Computed values

| Compound | Symmetry | Case | Theory | Remark | Result |
|---|---|---|---|---|---|
| Rb2NaNpCl6 | P21/c | - | r²SCAN+U | - | energy above the convex hull 22 meV atom⁻¹; mass density 3.43 g/cc |
| TaWO4 | Cmmm | (111)-oriented surface, terminated by 2 O over TaW | r²SCAN+U | - | direction-averaged surface stress (tensile positive) 1.4 N/m |
| Fe7Co2Al3 | C2/m | - | PBEsol+DMFT | - | maximum PM-phase persistent d-shell moment 2.310 μ_B; largest instantaneous d-shell magnetic moment 2.603 μ_B |
| TeCl | P-1 | - | HSE06@PBE | - | calculated electronic band gap 1.52 eV |
| C16H10F2N2 | P21/c | - | r²SCAN+rVV10 | - | hole effective mass at 10° from the a axis 1.7 mₑ; hole effective mass mh* at 10° from the (001) normal 6.6 mₑ |
| Ho4NiGa12 | Im-3m | - | DFT-r2SCAN | - | imaginary part of the dielectric constant due to interband transitions at 0.5 eV 130; imaginary part of the dielectric constant due to interband transitions at 0.75 eV 70; imaginary part of the dielectric constant due to interband transitions at 1 eV 59; imaginary part of the dielectric constant due to interband transitions at 1.25 eV 51; imaginary part of the dielectric constant due to interband transitions at 1.5 eV 37; imaginary part of the dielectric constant due to interband transitions at 2 eV 32 |
| CaMgO2 | Pnma | holes | HSE06 + SOC | - | thermopower at 600 K for a doping level of 1e+18 cm⁻³ 759 μV K⁻¹; thermopower at 600 K for a doping level of 1e+19 cm⁻³ 561 μV K⁻¹; thermopower at 600 K for a doping level of 1e+20 cm⁻³ 363 μV K⁻¹; thermopower at 600 K for a doping level of 1e+21 cm⁻³ 174 μV K⁻¹ |
| Tl3BSe3 | P21/m | holes in the valence band | r²SCAN + SOC | The undoped crystal's own electrons and holes change the coefficient by 10 μV/K or more up to 10¹⁸ per cm³ at 900 K, and the second set's often at heavier doping and lower temperature too. Those values hang on the gap, and on giving electrons and holes the same relaxation time. r2SCAN usually makes a gap too narrow. HSE06 gives these bands a gap of 1.10 eV | (PF/τ)_max (300 K) 6.1 ×10¹⁰ W/(m K² s); (PF/τ)_max (600 K) 16 ×10¹⁰ W/(m K² s); (PF/τ)_max (900 K) 27 ×10¹⁰ W/(m K² s) |